Simulation summary

Formula; Symmetry; Case; Functional; Result
CaMo0.75Mn0.25O3; Pnma; chemically disordered alloy; r2SCAN+U; "average molybdenum–oxygen nearest-neighbour (NN) separation 2.01 Å; average manganese–oxygen nearest-neighbour (NN) separation 2.09 Å"
NpBa2F8; C2/m; -; r2SCAN; "Np-site μ_spin magnitude (incl. SOC) 2.46 μ_B; total spin magnetic moment with spin-orbit coupling 2.88 μB per formula unit"